Simulation summary

DFT-PBEsol gives Ga<sub>10</sub>SbP<sub>7</sub>As<sub>2</sub> [Pm, no. 6] a cell volume of 427.0 Å³ and a number of formula units Z of 1.
DFT-r2SCAN predicts that Hf8CuRuRh2 [I4/mmm] has a cell volume (Z = 2) of 444.9 Å³.
DFT-HSE06 gives SnZn<sub>2</sub>Te<sub>3</sub>Se [Cm, no. 8] a cell volume (14 atoms) of 431.9 Å³ and a volume per atom of 30.85 Å³.
DFT (LDA) predicts that CdPb<sub>3</sub>Te<sub>4</sub> [P4/mmm, no. 123] has a cell volume of 245.9 Å³ and a number of formula units Z of 1.
DFT (LDA) predicts that Ge3Si [P63mc] has a cell volume (8 atoms) of 169.3 Å³.
DFT-r2SCAN gives In<sub>3</sub>ZnAu<sub>4</sub>Ba<sub>2</sub> [P-4m2, no. 115] a cell volume of 256.4 Å³, a number of atoms in the cell of 10 and a volume per atom of 25.64 Å³.
MACE-MPA-0 (machine-learned potential) gives RuSi [Immm] a cell volume of 105.9 Å³ and a number of formula units Z of 4.
DFT-PBE gives PtSTe [Cm, no. 8] a cell volume of 409.9 Å³, a number of atoms in the cell of 18 and a volume per atom of 22.77 Å³.
r2SCANh predicts that TiZrSr<sub>2</sub>O<sub>6</sub> [Pm, no. 6] has a cell volume of 174.1 Å³ and a number of formula units Z of 1.
DFT-PBE predicts that Zn<sub>2</sub>Au<sub>3</sub>PdZr<sub>2</sub> [P4/nmm, no. 129] has a cell volume of 285.1 Å³ and a number of atoms in the cell of 16.
DFT-PBEsol predicts that SrPo [Fm-3m] has a cell volume of 308.8 Å³ and a number of formula units Z of 4.
MACE-MPA-0 (machine-learned potential) gives SnTiBa<sub>2</sub>O<sub>6</sub> [Fm-3m, no. 225] a cell volume (Z = 4) of 550.7 Å³.
DFT-PBE gives CoAg2Al3 [P3m1] a cell volume (6 atoms) of 92.57 Å³.
r2SCAN+rVV10 predicts that Sr<sub>3</sub>Li<sub>4</sub>Ge<sub>2</sub>As<sub>2</sub> [Immm, no. 71] has a cell volume (22 atoms) of 487.3 Å³.
optB88-vdW gives Ba<sub>2</sub>B<sub>10</sub>O<sub>17</sub> [P-1, no. 2] a cell volume (Z = 2) of 621.2 Å³.
DFT-r2SCAN gives NiPd<sub>2</sub>Ta [P4/mmm, no. 123] a cell volume of 57.22 Å³ and a number of atoms in the cell of 4.
SCAN+rVV10 gives TaZr<sub>3</sub>Si<sub>4</sub>Te<sub>4</sub> [I4mm, no. 107] a cell volume of 532.9 Å³ and a number of formula units Z of 2.
DFT-r2SCAN gives SnZn<sub>2</sub>In [Fm-3m, no. 225] a cell volume of 337.4 Å³ and a number of atoms in the cell of 16.
DFT-r2SCAN predicts that MoTa<sub>2</sub>Ti<sub>6</sub> [P-3, no. 147] has a cell volume of 154.2 Å³, a number of formula units Z of 1 and a volume per atom of 17.13 Å³.
SevenNet-l3i5 (machine-learned potential) gives ScBi<sub>2</sub>O<sub>4</sub>F [C2/m, no. 12] a cell volume (Z = 2) of 223.6 Å³ and a volume per atom of 13.97 Å³.
GFN1-xTB (tight binding) predicts that In<sub>4</sub>PAs<sub>2</sub>Sb [Cm, no. 8] has a cell volume of 451.9 Å³, a number of formula units Z of 2 and a volume per atom of 28.24 Å³.
DFT-PBEsol gives Au<sub>2</sub>RbCsCl<sub>2</sub>F<sub>4</sub> [Cm, no. 8] a cell volume of 513.8 Å³ and a number of formula units Z of 2.
EAM (force field) gives W2Ag [Fmmm] a cell volume of 202.0 Å³ and a number of atoms in the cell of 12.
DFT-r2SCAN gives Fe<sub>7</sub>MnN<sub>2</sub> [I4/mmm, no. 139] a cell volume of 222.5 Å³ and a number of formula units Z of 2.
DFT (LDA) predicts that BiZnBaSb [I4/mmm, no. 139] has a cell volume of 464.1 Å³ and a number of formula units Z of 4.
DFT-PBEsol predicts that ordered W<sub>0.5</sub>Mo<sub>0.5</sub>O<sub>3</sub> [C2/m, no. 12] has a cell volume of 205.3 Å³ and a number of atoms in the cell of 16.
r2SCAN+rVV10 predicts that CsBa2BiI2 [P-3m1] has a cell volume (Z = 1) of 294.3 Å³ and a volume per atom of 49.05 Å³.
DFT-r2SCAN gives Ni<sub>4</sub>Ca<sub>3</sub>P<sub>4</sub> [Immm, no. 71] a cell volume (Z = 2) of 348.5 Å³.
AM05 gives NbTaSe<sub>8</sub> [P422, no. 89] a cell volume of 222.6 Å³, a number of formula units Z of 1 and a volume per atom of 22.26 Å³.
PET-MAD-S 1.6 (machine-learned potential) predicts that LiBeSb [P63/mmc] has a cell volume of 118.2 Å³ and a number of atoms in the cell of 6.
DFT-r2SCAN gives NiCuH [P4/mmm] a cell volume (3 atoms) of 24.06 Å³ and a volume per atom of 8.020 Å³.
DFT (LDA) gives RuBiO<sub>3</sub> [R3m, no. 160] a cell volume (hexagonal axes) of 181.7 Å³ and a number of atoms in the cell of 15.